Computed values

Task: estimate the PBEsol result for NaBaAs (P4/nmm, #129).
Answer: cell volume V (6 atoms) 177.1 Å³

Task: estimate the r²SCAN result for MgCu2-type SrAl2 (Fd-3m).
Answer: unit cell volume 564.0 Å³ and number of atoms in the cell 24